Calculated properties

Task: estimate the DFT (PBEsol) result for Al₃Cu₂Hf₃Ir in P6̄2m (at 12 GPa).
Answer: electronic DOS in a window of about ±0.2 eV centered on the Fermi energy 0.665 states/eV per atom

Q: What does DFT-LDA give for Cd5SSe2Te2 in R3m?
A: The electronic DOS in a window of about ±0.2 eV centered on the Fermi energy is 0.217 states/eV per atom.